DFT results

Calculations on MgP2 (P43212) (at 300 K) with r²SCAN yield a lattice thermal conductivity within one 100 nm grain (a) of 5.7 W/(m K), a lattice thermal conductivity within one 100 nm grain (b) of 5.7 W/(m K) and a lattice thermal conductivity within one 100 nm grain (c) of 3.3 W/(m K).